{"compound": "SnVTe4", "space_group": "P-3m1", "method": "PBE", "net magnetic moment [μB per formula unit]": 0.00}
{"compound": "Ta3B3C", "space_group": "Cmcm", "method": "r2SCAN", "net magnetic moment [μB per formula unit]": 0.00}
{"compound": "YPO4", "space_group": "Cmcm", "method": "r2SCAN", "net magnetic moment [μB per formula unit]": 0.00}
{"compound": "Ta3FeN6", "space_group": "Cm", "method": "r2SCAN", "net magnetic moment [μB per formula unit]": 0.4}
{"compound": "In2ZrSi3O9", "space_group": "P63/m", "method": "r2SCAN", "net magnetic moment [μB per formula unit]": 0.00}
{"compound": "CrRbBrCl2", "space_group": "Ibam", "method": "r2SCAN+U+rVV10", "net magnetic moment [μB per formula unit]": 4.0}
{"compound": "Ir7OsNi2Fe2", "space_group": "Cmm2", "method": "HSE06", "remark": "another spin order may be lower", "net magnetic moment [μB per formula unit]": 10.24}
{"compound": "MnTh", "space_group": "P21/m", "method": "r2SCAN", "net magnetic moment [μB per formula unit]": 0.00}